- Ba3Al4O9 in P-1, hydrogen in an interstitial position, defect formation energy minimized over growth conditions: r²SCAN with HSE06 band edges formation energy E_f of the defect with charge +1 for a Fermi level at the top of the valence band -1.96 eV, formation energy E_f of the defect with charge -1 for a Fermi level at the top of the valence band 5.17 eV
- Bi3In5S12 in C2/m, substitutional magnesium impurity at the indium site, 2c site at fractional coordinates (0, 0, 0.5), growth optimized for forming this defect: r²SCAN with HSE06 band edges formation energy E_f of the defect with charge +1 for a Fermi level at the top of the valence band 0.95 eV, formation energy E_f of the defect with charge -1 for a Fermi level at the top of the valence band 1.18 eV
- CaGa2S4 in Fddd, Ga on S's site, site 32h at 0.0 0.34 0.5, in the growth that favours it most: r²SCAN with HSE06 band edges (remark: further charges may be stable) formation energy E_f of the defect with charge -3 for a Fermi level at the top of the valence band 12.63 eV
- YBS3O12 in C2/c, boron vacancy, defect formation energy minimized over growth conditions: r²SCAN with HSE06 band edges (remark: further charges may be stable) formation energy E_f of the defect with charge +2 for a Fermi level at the top of the valence band 1.82 eV, formation energy E_f of the defect with charge +1 for a Fermi level at the top of the valence band 2.74 eV, formation energy E_f of the defect with charge 0 for a Fermi level at the top of the valence band 4.55 eV, formation energy E_f of the defect with charge -1 for a Fermi level at the top of the valence band 6.17 eV, formation energy E_f of the defect with charge -2 for a Fermi level at the top of the valence band 8.42 eV, formation energy E_f of the defect with charge -3 for a Fermi level at the top of the valence band 12.59 eV
- Ga4AlSb5 in R3m, substitutional magnesium impurity at the gallium site, 3a site (0, 0, 0.2), most favorable growth conditions for the defect: r²SCAN+rVV10 with HSE06 band edges formation energy E_f of the defect with charge 0 for a Fermi level at the top of the valence band 0.79 eV, formation energy E_f of the defect with charge -1 for a Fermi level at the top of the valence band 0.80 eV
- BaNb2O4 in Pbcm, C on O's site, site 4d at 0.48 0.65 0.25, in the growth that favours it most: r²SCAN with HSE06 band edges (remark: further charges may be stable) formation energy E_f of the defect with charge -2 for a Fermi level at the top of the valence band 3.89 eV
- SrMgP3O2N5 in P2_1/c, substitutional lithium impurity at the magnesium site, defect formation energy minimized over growth conditions: r²SCAN with HSE06 band edges (remark: further charges may be stable) formation energy E_f of the defect with charge 0 for a Fermi level at the top of the valence band 1.87 eV, formation energy E_f of the defect with charge -1 for a Fermi level at the top of the valence band 2.85 eV
- SrGa2As2O7 in R32, hydrogen in an interstitial position, defect formation energy minimized over growth conditions: r²SCAN with HSE06 band edges (remark: The perfect crystal gains by a distortion that a defect or a carrier set off in another calculation, so it is probably unstable at 0 K, and these numbers are for the undistorted form) formation energy E_f of the defect with charge +1 for a Fermi level at the top of the valence band -1.52 eV, formation energy E_f of the defect with charge -1 for a Fermi level at the top of the valence band 5.06 eV
- CdAsP in I212121, N on P's site, in the growth that favours it most: r²SCAN with HSE06 band edges formation energy E_f of the defect with charge +2 for a Fermi level at the top of the valence band 2.50 eV, formation energy E_f of the defect with charge +1 for a Fermi level at the top of the valence band 3.31 eV, formation energy E_f of the defect with charge 0 for a Fermi level at the top of the valence band 2.33 eV, formation energy E_f of the defect with charge -1 for a Fermi level at the top of the valence band 4.14 eV
- AgCuHgSiSe4 in I-4, substitutional lithium impurity at the mercury site, defect formation energy minimized over growth conditions: r²SCAN with HSE06 band edges formation energy E_f of the defect with charge 0 for a Fermi level at the top of the valence band 0.68 eV, formation energy E_f of the defect with charge -1 for a Fermi level at the top of the valence band 0.71 eV
- BiSbTe3 in R3m, Te vacancy, site 3a at 0 0 0.82, in the growth that favours it most: r²SCAN+rVV10 with HSE06 band edges (remark: further charges may be stable) formation energy E_f of the defect with charge +2 for a Fermi level at the top of the valence band 0.57 eV, formation energy E_f of the defect with charge 0 for a Fermi level at the top of the valence band 1.41 eV
- Sr2InTaO6 in C2/m, Pm on Sr's site, in the growth that favours it most: r²SCAN with HSE06 band edges formation energy E_f of the defect with charge +1 for a Fermi level at the top of the valence band -3.11 eV, formation energy E_f of the defect with charge 0 for a Fermi level at the top of the valence band 2.00 eV, formation energy E_f of the defect with charge -1 for a Fermi level at the top of the valence band 7.17 eV
- gallium monosulfide (GaS) in R-3m, substitutional bromine impurity at the sulfur site, defect formation energy minimized over growth conditions: r²SCAN+rVV10 with HSE06 band edges (remark: further charges may be stable) formation energy E_f of the defect with charge +1 for a Fermi level at the top of the valence band -0.13 eV, formation energy E_f of the defect with charge 0 for a Fermi level at the top of the valence band 1.67 eV, formation energy E_f of the defect with charge -1 for a Fermi level at the top of the valence band 3.34 eV, formation energy E_f of the defect with charge -2 for a Fermi level at the top of the valence band 5.84 eV, formation energy E_f of the defect with charge -3 for a Fermi level at the top of the valence band 8.43 eV
- ZB indium(III) phosphide, substitutional zinc impurity at the indium site, defect formation energy minimized over growth conditions: r²SCAN+rVV10 with HSE06 band edges formation energy E_f of the defect with charge 0 for a Fermi level at the top of the valence band 0.96 eV, formation energy E_f of the defect with charge -1 for a Fermi level at the top of the valence band 1.01 eV
- Ga2Si2O7 in P21/c, N on O's site, site 4e at 0.1 0.21 0.31, in the growth that favours it most: r²SCAN with HSE06 band edges (remark: further charges may be stable) formation energy E_f of the defect with charge 0 for a Fermi level at the top of the valence band 2.52 eV, formation energy E_f of the defect with charge -1 for a Fermi level at the top of the valence band 5.42 eV
- α-NaFeO2-type SrHfN2, hafnium vacancy, defect formation energy minimized over growth conditions: r²SCAN with HSE06 band edges (remark: further charges may be stable) formation energy E_f of the defect with charge +4 for a Fermi level at the top of the valence band 4.22 eV, formation energy E_f of the defect with charge +2 for a Fermi level at the top of the valence band 4.94 eV, formation energy E_f of the defect with charge -3 for a Fermi level at the top of the valence band 9.29 eV, formation energy E_f of the defect with charge -4 for a Fermi level at the top of the valence band 10.12 eV